DFT results

Mg_Sc in W3Sc2O12 [Pbcn, orthorhombic] was studied in r2SCAN with HSE06 band edges, where its (0/-) level relative to the valence band maximum equals 1.31 eV and its (0/-) level's depth below the conduction band minimum equals 4.43 eV.
Within r2SCAN with HSE06 band edges, v_S in Zn3Se2S [Cc, monoclinic] is found to have a (2+/0) level relative to the valence band maximum of 1.37 eV, a (2+/0) level's depth below the conduction band minimum of 1.30 eV, a (0/2-) level relative to the valence band maximum of 2.39 eV and a (0/2-) level's depth below the conduction band minimum of 0.29 eV.
Te vacancy in Ga2Te3 [Cc] (site 4a at 0.13 0.42 0.36) was studied in r2SCAN+rVV10 with HSE06 band edges, where its (0/-) level relative to the valence band maximum equals 0.91 eV, its (0/-) level's depth below the conduction band minimum equals 0.44 eV, its (-/2-) level relative to the valence band maximum equals 0.96 eV and its (-/2-) level's depth below the conduction band minimum equals 0.39 eV.
The Ge_Si-Ni_i complex in diamond cubic Si [Fd-3m, cubic] was studied in DFT-HSE06 (remark: Ge_Si–Ni_i(+1) is lower with its parts further apart; Ge_Si–Ni_i(0) is lower with its parts further apart), where its (+/0) level relative to the valence band maximum equals 0.03 eV and its (+/0) level's depth below the conduction band minimum equals 1.11 eV.
H_i in Nb2O13Se4 [Pc, monoclinic] was studied in DFT-HSE06, where its (+/-) level relative to the valence band maximum equals 3.00 eV and its (+/-) level's depth below the conduction band minimum equals 0.72 eV.
C_i in amorphous HfSiO (atomic ratio Hf:Si:O = 16.7:16.7:66.7) (site-to-site average) was studied in DFT-r2SCAN (remark: the same calculation in HSE06 failed its lab check; a learned potential made the glass), where its (2+/0) level relative to the valence band maximum equals 2.43 eV, its (0/2-) level relative to the valence band maximum equals 3.06 eV, its (-/3-) level relative to the valence band maximum equals 3.56 eV, its (2+/-) level relative to the valence band maximum equals 2.60 eV and its (0/3-) level relative to the valence band maximum equals 3.35 eV.
Within DFT-HSE06, O_As in LaSrAsSe [R3m, rhombohedral] is found to have a (+/0) level relative to the valence band maximum of 1.35 eV and a (+/0) level's depth below the conduction band minimum of 0.02 eV.
F_O in Ruddlesden-Popper Al2La2SrO7 (Wyckoff site 2b, x = 0, y = 0, z = 0.5) was studied in DFT-HSE06 (remark: further charges may be stable), where its (+/0) level relative to the valence band maximum equals 4.35 eV and its (+/0) level's depth below the conduction band minimum equals 0.02 eV.